Q: What does r²SCAN give for Zr3Ir7Si4 (space group C2/m)?
A: The elastic constant (C44) is 114 GPa, the elastic constant (C55) is 116 GPa, the elastic constant (C66) is 158 GPa, the elastic constant (C15) is -15.5 GPa, the elastic constant (C25) is 6.2 GPa and the elastic constant (C35) is 13.2 GPa.

Task: estimate the r2SCAN+U result for SrCrO3 (space group P4/mbm).
Answer: volume 11.2 Å³/atom

Q: What does PBEsol give for Ni incorporated on the Cr sublattice in HCrO2 (space group No. 7) (sublattice concentration 1/12) (remark: doubtful: the moment doesn't fit the electron count, so bands are partly filled on this k-mesh)?
A: The net spin moment of the cell is 1.181 μB and the largest spin moment on one atom is 2.416 μB.

Task: estimate the r2SCAN+rVV10 result for amorphous Hf17.6Y10.9Zr6.7O64.9 (remark: a learned potential made the glass).
Answer: density 7.441 g/cm³, Young's modulus 142.600 GPa, mean coordination of the cations 6.457, mean bond length 2.175 Å and formation energy -3.780 eV/atom

Q: What does r²SCAN give for BaAm2Si2S8 (space group No. 9)?
A: The electrons per atom (filled shells, Ba 5p) is 6.0, the band centre from the valence band top (filled shells, Ba 5p) is -12.04 eV, the electrons per atom (filled shells, Am 6d) is 1.8, the electrons per atom (filled shells, Am 5f) is 6.3, the band centre from the valence band top (filled shells, Am 5f) is -0.81 eV and the electrons per atom (filled shells, Si 3p) is 2.2.

Task: estimate the r²SCAN result for Ti2Ga3Al4 (space group No. 12).
Answer: wavelength (dip in reflectance) 400 nm and reflectance (dip in reflectance) 55 %

Q: What does r2SCAN with spin–orbit coupling give for C22H28MnN4O6 (space group No. 2)?
A: The spin magnetisation is 0.11 T.

Q: What does r²SCAN give for Au3Sb (space group No. 59)?
A: The states at the Fermi level is 0.38 per eV per atom.